Computed values

Within DFT-r2SCAN, W2Rh9Zn (space group P4/mmm) is found to have a mean Bader charge (W) of 1.16 e, a mean Bader charge (Rh) of -0.31 e and a mean Bader charge (Zn) of 0.48 e.